DFT results

When hexagonal CTi₂Zr [P6₃/mmc] is calculated with r2SCAN meta-GGA, the unit cell volume (Z = 2) is 125.0 Å³.
We ran AM05 on monoclinic ordered NaGaS₀.₅Se₁.₅ [C2] and found that its unit cell volume (16 atoms) is 411.2 Å³.
We ran r2SCAN meta-GGA on tetragonal Co₄PSi [P4/mmm] and found that its unit cell volume (6 atoms) is 68.76 Å³.
When monoclinic Ga₃HfN₃Zr₅ [Cm] is calculated with GAM, the unit cell volume is 389.7 Å³, the number of formula units Z is 2 and the volume per atom is 16.24 Å³.
When tetragonal CuOPmS [P4/nmm] is calculated with r2SCAN meta-GGA, the unit cell volume is 128.2 Å³ and the number of formula units Z is 2.
When tetragonal Al₃EuMg [I-4m2] is calculated with DFT (PBEsol), the unit cell volume (Z = 2) is 217.5 Å³ and the volume per atom is 21.75 Å³.
When monoclinic Bi₂IrO₅ [P2₁/c] is calculated with r2SCAN+rVV10, the unit cell volume is 413.8 Å³ and the number of formula units Z is 4.
We ran LAK on orthorhombic H₃O₆RbSe₂ [P2₁2₁2₁] and found that its unit cell volume (48 atoms) is 658.6 Å³.
When MgSn [R-3m] is calculated with r2SCAN+SOC, the unit cell volume (hexagonal axes, Z = 3) is 143.7 Å³.
We ran PET-OMat-S (machine-learned potential) on orthorhombic B₄RuZn [Pmm2] and found that its unit cell volume (Z = 1) is 55.42 Å³.
When hexagonal BaCuSi [P-6m2] is calculated with r2SCAN+D3(BJ), the unit cell volume (3 atoms) is 73.87 Å³.
We ran SevenNet-0 (machine-learned potential) on CuSe [F-43m] and found that its unit cell volume is 166.8 Å³ and its number of atoms in the cell is 8.
When MgBi2O5 [Cmcm] is calculated with DFT (PBEsol), the unit cell volume is 496.0 Å³ and the number of formula units Z is 4.
When tetragonal diiron arsenide [P4/nmm] is calculated with DFT (PBE), the unit cell volume is 77.90 Å³ and the number of formula units Z is 2.
We ran DFT (PBEsol) on HfSe [P63/mmc] and found that its unit cell volume (4 atoms) is 74.62 Å³.
We ran HSE06 hybrid DFT on tetragonal IrScSi₃ [I4mm] and found that its unit cell volume (Z = 2) is 160.9 Å³ and its volume per atom is 16.09 Å³.
When rhombohedral CaCl₆In₂Mg [R-3] is calculated with r2SCAN+rVV10, the unit cell volume (hexagonal axes, Z = 3) is 792.9 Å³.
When hexagonal MoReS₄ [P-6m2] is calculated with PBE+D3(BJ), the unit cell volume is 102.1 Å³ and the number of formula units Z is 1.
When trigonal BaMgO₁₂Sn₂Te₂ [P312] is calculated with r2SCAN meta-GGA, the unit cell volume (18 atoms) is 246.6 Å³ and the volume per atom is 13.70 Å³.
When cubic lithium nitrate [P4₃32] is calculated with r2SCAN+rVV10, the unit cell volume (Z = 4) is 326.8 Å³ and the volume per atom is 16.34 Å³.
When orthorhombic Cl₆CsRbSr₂ [Amm2] is calculated with PET-OMAD-S+D3(BJ) (machine-learned potential), the unit cell volume is 608.3 Å³, the number of formula units Z is 2 and the volume per atom is 30.41 Å³.
When orthorhombic HfNZr [Cmmm] is calculated with r2SCAN meta-GGA, the unit cell volume is 188.6 Å³, the number of atoms in the cell is 12 and the volume per atom is 15.72 Å³.
When orthorhombic AgLaSe [Pnma] is calculated with r2SCAN meta-GGA, the unit cell volume is 323.5 Å³ and the number of formula units Z is 4.
We ran PET-OMAD-S (machine-learned potential) on tetragonal ordered Sr₀.₅Ca₀.₅F₂ [P4/mmm] and found that its unit cell volume is 87.43 Å³ and its number of atoms in the cell is 6.
We ran r2SCAN meta-GGA on rhombohedral Ga₂PSb [R-3m] and found that its unit cell volume (hexagonal axes) is 241.0 Å³ and its number of formula units Z is 3.
We ran vdW-DF on trigonal AsMg₂SbSr [P3m1] and found that its unit cell volume (5 atoms) is 146.2 Å³.
We ran r2SCAN meta-GGA on monoclinic KPrS₄Si [P2₁] and found that its unit cell volume is 364.6 Å³ and its number of formula units Z is 2.
When Heusler AlRu₂Ta [Fm-3m] is calculated with r2SCAN meta-GGA, the unit cell volume (16 atoms) is 232.2 Å³.
When orthorhombic Co₇In₁₆Tm₂ [Cmmm] is calculated with DFT (PBE), the unit cell volume (50 atoms) is 1012 Å³ and the volume per atom is 20.25 Å³.
We ran HSE06 hybrid DFT on monoclinic B₄O₈U [C2/c] and found that its unit cell volume is 443.6 Å³ and its number of atoms in the cell is 52.
We ran r2SCAN meta-GGA on NaCl-type dysprosium monoantimonide and found that its unit cell volume is 236.7 Å³, its number of formula units Z is 4 and its volume per atom is 29.59 Å³.
When tetragonal perovskite barium metatitanate is calculated with PW91, the unit cell volume is 66.38 Å³ and the number of atoms in the cell is 5.